Task: estimate the SevenNet-0 (machine-learned potential) result for NbV3O10 (P1, triclinic).
Answer: unit-cell volume 284.3 Å³ and number of formula units Z 1

Task: estimate the PET-OMat-S+D3(BJ) (machine-learned potential) result for Au3NbSe3Te (R3m, rhombohedral).
Answer: cell volume (hexagonal axes, 24 atoms) 658.7 Å³

Task: estimate the PBEsol result for ThS2 (Fm-3m, cubic).
Answer: cell volume V (12 atoms) 286.8 Å³ and volume per atom 23.90 Å³

Q: What does r²SCAN give for LiBa3 (Pm-3m, cubic)?
A: The volume of the unit cell (Z = 1) is 222.6 Å³.

Task: estimate the HSE06 result for SrCu2O2 (I4_1/amd, tetragonal).
Answer: volume of the conventional unit cell 297.2 Å³ and number of formula units Z 4

Q: What does r²SCAN give for Ti5Co (Cmcm, orthorhombic)?
A: The unit cell volume (Z = 4) is 381.6 Å³ and the volume per atom is 15.90 Å³.

Task: estimate the HSE06 result for RbAg3TeSe (P3m1, trigonal).
Answer: unit cell volume 215.9 Å³ and number of formula units Z 1

Q: What does r²SCAN+rVV10 give for Y2NbS5 (P-3)?
A: The unit cell volume is 1489 Å³, the number of atoms in the cell is 64 and the volume per atom is 23.27 Å³.

Task: estimate the r²SCAN result for GaPaF6 (Fm-3m, cubic).
Answer: cell volume V (32 atoms) 824.3 Å³ and volume per atom 25.76 Å³

Task: estimate the PBE result for Y2CdZrO6 (P2_1/c, monoclinic).
Answer: unit-cell volume 282.8 Å³, number of formula units Z 2 and volume per atom 14.14 Å³

Task: estimate the r²SCAN result for SrPd6Sb4 (P-6m2, hexagonal).
Answer: volume of the conventional unit cell (11 atoms) 219.0 Å³ and volume per atom 19.91 Å³

Q: What does PBEsol give for Pb3Sn2HgTe6 (C2/m, monoclinic)?
A: The cell volume (Z = 2) is 751.8 Å³.

Q: What does PBEsol give for Pb5HgS6 (C2/m, monoclinic)?
A: The unit-cell volume (Z = 2) is 594.3 Å³.

Task: estimate the PET-OMAD-S (machine-learned potential) result for Hf2N2Se (P6_3/mmc, hexagonal).
Answer: unit-cell volume 146.0 Å³ and number of formula units Z 2

Task: estimate the r²SCAN+U+rVV10 result for TiVBr6 (C2, monoclinic).
Answer: unit cell volume (32 atoms) 897.3 Å³

Task: estimate the r²SCAN result for ReTc3 (P63/mmc).
Answer: volume of the conventional unit cell 114.6 Å³ and number of atoms in the cell 8